DFT results

Crystal & Symmetry & Theory & Result \\
\hline
Bi2Po3 & C2/m & r2SCAN+D4 & cell volume V (Z = 4) 751.8 Å³; volume per atom 37.59 Å³ \\
Cu7Al & Fm-3m & HSE06 & volume of the conventional unit cell 392.2 Å³; number of atoms in the cell 32 \\
NiTiF6 & Fm-3m & r2SCAN+U & unit cell volume (32 atoms) 460.2 Å³; volume per atom 14.38 Å³ \\
Zr2Rh2AsP & P-4m2 & r2SCAN+D3(BJ)-ATM & cell volume 108.0 Å³; number of formula units Z 1; volume per atom 17.99 Å³ \\
Pb2ZrTiO6 & Imm2 & SevenNet-l3i5+D3(BJ) (machine-learned potential) & unit cell volume (20 atoms) 273.5 Å³; volume per atom 13.68 Å³ \\
Pb6HgCl12 & R-3 & r2SCAN+rVV10 & unit cell volume (hexagonal axes) 1726 Å³; number of atoms in the cell 57 \\
Sn2Ge5Si & R3m & GGA-PBE & unit-cell volume (hexagonal axes) 634.7 Å³; number of formula units Z 3 \\
HfW2C2 & Immm & r²SCAN & unit cell volume 128.3 Å³; number of atoms in the cell 10 \\
Cd5ZnO6 & C2/m & r2SCANh & unit cell volume (Z = 2) 297.1 Å³ \\
FeVO3 & R3c & r2SCAN+rVV10 & unit cell volume (hexagonal axes) 298.4 Å³; number of formula units Z 6 \\
Cu2Au2SnPbO4 & C2 & r²SCAN & conventional cell volume (Z = 2) 318.4 Å³ \\
Cd3Ag3In2 & Fmmm & GGA-PBE & cell volume 672.8 Å³; number of atoms in the cell 32; volume per atom 21.03 Å³ \\
GaIn3O6 & R-3 & r²SCAN & volume of the conventional unit cell (hexagonal axes) 371.6 Å³; number of atoms in the cell 30 \\
Pt2Ni5Ga2 & C2/m & r²SCAN & volume of the conventional unit cell (18 atoms) 220.4 Å³ \\
ZnHg3TeSe3 & Cm & GGA-PBEsol & cell volume 457.8 Å³; number of atoms in the cell 16; volume per atom 28.61 Å³ \\
LaPd3Ni2 & P6/mmm & r²SCAN & unit cell volume 100.3 Å³; number of formula units Z 1 \\
FrRbVS3 & C2/m & r2SCAN+rVV10 & volume of the conventional unit cell (Z = 4) 763.2 Å³; volume per atom 31.80 Å³ \\
Sr2Pd4Zn3In & P-4m2 & r²SCAN & unit cell volume (10 atoms) 204.4 Å³; volume per atom 20.44 Å³ \\
1T-PtSe2 & P-3m1 & rVV10 & cell volume (Z = 1) 64.82 Å³ \\
ScInAlN3 & C2/c & GGA-PBEsol & volume of the conventional unit cell 258.1 Å³; number of atoms in the cell 24 \\
RbNi3As2 & C2/m & r²SCAN & volume of the unit cell 445.9 Å³; number of atoms in the cell 24; volume per atom 18.58 Å³ \\
rhombohedral AgBiSe2 & R-3m & HSE06 & cell volume (hexagonal axes, 12 atoms) 298.9 Å³ \\
Fr2NaAlH6 & Fm-3m & r²SCAN & unit cell volume 670.4 Å³; number of atoms in the cell 40 \\
ZnMnO2 & P3m1 & r2SCAN+U & unit-cell volume (Z = 1) 50.24 Å³; volume per atom 12.56 Å³ \\